compound  symmetry  method  bulk modulus [GPa]
LaNb2Ge2  I4/mmm  r2SCAN  118
Ca3Zn2Sn  Cmmm  r2SCAN  38
Pd3In  P63/mmc  r2SCAN  160
Eu2AgInAs2H2  P-4m2  r2SCAN  49
Y3Rh2Sn  P4/mmm  r2SCAN  90
CoNi3Si8  P4/mmm  r2SCAN  177
Pb(OH)Cl  C2/m  r2SCAN+rVV10  38
NiPdGe  P4/nmm  r2SCAN  177
BiSbSe4  Cm  r2SCAN+rVV10  30
AsP2S6  P-31m  r2SCAN+D3(BJ)  44
TiMo4Cr  C2/m  r2SCAN  206
Ca3Mn2Cu2Sb4  P-3m1  r2SCAN  53